Calculations on holes in K3V5O14 (space group P31m) with HSE06+SOC yield a Seebeck coefficient α for a doping density of 1e+18/cm³ at 900 K of 831 μV K⁻¹, a Seebeck coefficient α for a doping density of 1e+19/cm³ at 900 K of 633 μV K⁻¹, a Seebeck coefficient α for a doping density of 1e+20/cm³ at 900 K of 434 μV K⁻¹ and a Seebeck coefficient α for a doping density of 1e+21/cm³ at 900 K of 234 μV K⁻¹.
With r²SCAN+SOC, we obtain for electrons in MgCd7Te8 (space group F-43m) a Seebeck coefficient α for a doping density of 1e+18/cm³ at 900 K of -359 μV K⁻¹, a Seebeck coefficient α for a doping density of 1e+19/cm³ at 900 K of -178 μV K⁻¹ and a Seebeck coefficient α for a doping density of 1e+20/cm³ at 900 K of -65 μV K⁻¹.
Calculations on valence-band holes in Ag6TeO6 (silver orthotellurate) (space group #148) with r²SCAN+SOC (remark: The undoped crystal's own electrons and holes change the coefficient by 10 μV/K or more up to 10¹⁹ per cm³ at 600 K and up to 10²⁰ at 900 K, and the second set's often at heavier doping and lower temperature too. Those values, of which some even have their sign reversed, hang on the gap, and on giving electrons and holes the same relaxation time. r2SCAN usually makes a gap too narrow. HSE06 gives these bands a gap of 1.20 eV) yield a Seebeck coefficient α for a doping density of 1e+18/cm³ at 900 K of -154 μV K⁻¹, a Seebeck coefficient α for a doping density of 1e+19/cm³ at 900 K of -117 μV K⁻¹, a Seebeck coefficient α for a doping density of 1e+20/cm³ at 900 K of 237 μV K⁻¹ and a Seebeck coefficient α for a doping density of 1e+21/cm³ at 900 K of 207 μV K⁻¹.
Calculations on valence-band holes in rutile titanium dioxide with HSE06+SOC yield a Seebeck coefficient α for a doping density of 1e+18/cm³ at 900 K of 727 μV K⁻¹, a Seebeck coefficient α for a doping density of 1e+19/cm³ at 900 K of 528 μV K⁻¹, a Seebeck coefficient α for a doping density of 1e+20/cm³ at 900 K of 332 μV K⁻¹ and a Seebeck coefficient α for a doping density of 1e+21/cm³ at 900 K of 149 μV K⁻¹.